Computed values

NbW2 (Fd-3m), on the lattice of ZrW2 by PET-OMAD-S (machine-learned potential) => G_Hill 77.06 GPa, Hill Young's modulus EH 205.1 GPa, stiffness matrix element C11 288.7 GPa, stiffness matrix element C12 158.4 GPa, stiffness matrix element C44 86.22 GPa, ν (Hill average) 0.331
tetragonal TaRu(111) covered by cubic ZrB12(111) by r2SCAN+rVV10 => W_sep 5.40 J/m², minimum atom–atom distance between film and substrate 2.05 Å, interfacial contact potential 1.56 eV
Zr3PdNiCuAl3 (No. 174) by GGA-PBEsol => N(E) within ~0.4 eV of EF 0.636 states/eV per atom
Hg4In5Te (No. 166) by r2SCAN+rVV10 => incompressibility 40 GPa
AuAlTe2 (No. 84), F-for-Te substitution (F(Te)) by r2SCAN+rVV10 with HSE06 band edges => charge-state transition level (+/−) referenced to the VBM 1.36 eV, charge-state transition level (+/−) under the CBM 1.06 eV
GdNi5Si3 (Pnma) by r2SCAN meta-GGA => mean atomic volume 12.9 Å³ per atom
ordered Hg0.25Cd0.75Te (No. 115) by r2SCAN+rVV10 => F_vib(50 K) 15 meV atom⁻¹, F_vib(100 K) 6 meV atom⁻¹, F_vib(200 K) -28 meV atom⁻¹, F_vib(298 K) -74 meV atom⁻¹, F_vib(600 K) -258 meV atom⁻¹, F_vib(1000 K) -563 meV atom⁻¹
Ti4CoSe8 (No. 12) by GGA-PBEsol => total magnetic moment per atom 0.07 μB per atom
MnCo (No. 221) by optB88-vdW => mean atomic volume 11.5 Å³ per atom
BiSF (No. 156), 2D sheet, 2-layer stack by PET-MAD-S 1.6+D3(BJ) (machine-learned potential) => energy of cleavage 0.47 J/m²
NaNiMnTe3 (No. 11) by r2SCAN meta-GGA => electric field gradient Vzz at Na 0.43 ×10²¹ V/m², asymmetry parameter η of the Na EFG tensor 0.11, unsigned quadrupole coupling constant (QCC) of Na 1.08 MHz, highest-frequency Na NQR line 0.540 MHz, electric field gradient Vzz at Ni 1.91 ×10²¹ V/m², asymmetry parameter η of the Ni EFG tensor 0.21
Mn2Fe3Co2 (No. 8) by GGA-PBEsol => formation energy per atom 0.10 eV per atom
Ag2GaAlO4 (I-4), electrons by HSE06 + SOC => Seebeck coefficient at room temperature and a carrier concentration of 1e+18 cm⁻³ -352 μV/K, Seebeck coefficient at room temperature and a carrier concentration of 1e+19 cm⁻³ -168 μV/K, Seebeck coefficient at room temperature and a carrier concentration of 1e+20 cm⁻³ -47 μV/K
YMg2Rh4Sn (No. 166) by r2SCAN meta-GGA => Sn 5p orbital occupancy per atom 2.9, occupied Sn 5p band centre relative to EF -3.92 eV
Ca2CuAgCoO2S2 (No. 119) by OFR2 => total magnetic moment per atom 0.15 μB per atom
Al0.6875Ga0.3125As0.3125P0.6875/AlxGa1−xP (x = 0.6875) heterojunction (substrate: AlP(001)) by HSE06 + SOC => conduction-band offset (Al0.6875Ga0.3125P minus Al0.6875Ga0.3125As0.3125P0.6875) -0.0362 eV, valence-band offset (Al0.6875Ga0.3125As0.3125P0.6875 minus Al0.6875Ga0.3125P) 0.259 eV, calculated band gap Eg of Al0.6875Ga0.3125As0.3125P0.6875 2.00 eV, calculated band gap Eg of Al0.6875Ga0.3125P 2.22 eV